First-principles data

crystal  space group  case  method  result
AuInS  P21/c  Cr on In's site  HSE  (0/-1) level relative to the valence band maximum 0.65 eV; (0/-1) level's depth below the conduction band minimum 0.73 eV
trigonal CaBiPO6  P312  -  RPA@r2SCAN  E_f -1.9 eV/atom
hexagonal NaBaAs  P-62m  -  r²SCAN  bulk modulus K 33 GPa
AuTa2S6  C2/m  -  r2SCAN+rVV10  C46 -2.7 GPa